First-principles data

According to HSE06, Rb₂NpPu₂S₆ [C2/m, no. 12] has a theoretical band gap E_g of 1.91 eV. According to HSE03+SOC, Sb₃S₂ [I4/mmm, no. 139] has a theoretical band gap E_g of 0.00 eV. According to HSE06, Ca₂C [Fm3̄m, no. 225] has a theoretical band gap E_g of 0.83 eV. At the r2SCAN level, LaCoGe [P4/nmm, no. 129] shows a theoretical band gap E_g of 0.00 eV. At the Hartree-Fock level, SrZnBiF [P4/nmm, no. 129] (+0.5% equibiaxial strain in (001)) shows a theoretical band gap E_g of 5.31 eV. At the r2SCAN level, nickel monoaluminide [Amm2, no. 38] (using the AgAl cell parameters) shows a theoretical band gap E_g of 0.00 eV. Measurements on unstrained NiAl (CsCl structure, Pm-3m) find a band gap of 0 eV (metallic, no gap). According to r2SCAN, HfFe₂Si₂ [Pbcm, no. 57] has a theoretical band gap E_g of 0.00 eV. According to r2SCAN, BaNi₃Ga₂ [C2/m, no. 12] has a theoretical band gap E_g of 0.00 eV. According to rVV10, VPd6In [P4/mmm] (at 2.5 GPa) has a theoretical band gap E_g of 0.00 eV. At the r²SCAN+rVV10 level, Ba₃Al₂Sb₄ [Pnma, no. 62] shows a theoretical band gap E_g of 0.85 eV. At the r2SCAN level, the (100) facet of Ti₃InN [C2/m, no. 12] (8.9 Å thick) shows a theoretical band gap E_g of 0.00 eV. According to r2SCAN, Sr₂IrInC [P4/mmm, no. 123] has a theoretical band gap E_g of 0.00 eV. According to HSE06, manganese tungstate [C2/c, no. 15] has a theoretical band gap E_g of 3.33 eV. According to HSE06, wolframite-type indium vanadate [P2/c, no. 13] has a theoretical band gap E_g of 3.04 eV. According to HSE06, Mn₃Sn₃Te₂O₁₆ [Cm, no. 8] has a theoretical band gap E_g of 1.44 eV. According to HSE06, Ca₂Si₂AsP₃ [Cmm2, no. 35] has a theoretical band gap E_g of 0.34 eV.